At the OFR2 level, Au substituting for Pt in Pt2Cu3 (P42/m) (1 in 12) (remark: doubtful: it includes the strain energy of another functional's geometry) shows a substitution energy of 0.15 eV.